compound	space group	system	method	remark	result
AlNbIr2	P4/mmm	-	r²SCAN	-	formation energy from the elements -0.87 eV per atom
Ca2SrO3	P-3m1	absolute temperature 300 K	r²SCAN	-	3rd-order/2nd-order force ratio in percent for thermal displacements with classical statistics 15; four-phonon scattering as a percentage of all scattering of heat-carrying phonons 7; percentage of lattice thermal conductivity from wave-like tunnelling 3
GaZn2Sr2	C2/m	-	r²SCAN	-	modulus of elasticity in shear 20.2 GPa; elastic modulus (E) 50.3 GPa; Poisson's ratio (μ) 0.25; mass density 4.70 g/cm3; inverse volume compressibility 32.2 GPa; universal elastic anisotropy index 0.40
hexagonal yttrium indium oxide	P63cm	Mn_In center, under the most favorable growth conditions for the defect	r²SCAN with HSE06 band edges	further charges may be stable	energy of formation for net charge -1 with the electron chemical potential at the VBM 3.33 eV
AlScCO	R-3m	-	r²SCAN	-	pressure shift rate of the highest-frequency vibrational mode 5.6 cm-1/GPa; Grüneisen constant of the highest-frequency vibration 1.37; minimum mode Grüneisen parameter γ_min (ω ≥ 50 cm-1) 0.7; B0 185 GPa
C12H10CdN2O8	P2/c	-	r²SCAN+rVV10	-	energy above hull (E_hull) 294 meV per atom; cohesive energy per atom 4.99 eV per atom; mass density 2.20 g/cm3
SnIn3Au3Co	Pmm2	AFM, alternating (001) planes	optPBE-vdW	-	D(E) averaged from about 0.4 eV below to about 0.4 eV above EF 0.556 states/eV per atom; largest single-site spin moment (m_max) 0.721 Bohr magnetons
IrSnCaO6	P-31c	-	r²SCAN shifted to the HSE06 gap	-	calculated absorption onset relative to the band gap 0.12 eV; direct optical absorption onset E_onset at 10 μm⁻¹ 2.21 eV; 589 nm absorption coefficient due to k-conserving transitions 7.0 per μm; theoretical maximum power conversion efficiency of a 0.5 μm thick solar cell from direct absorption 23.3 %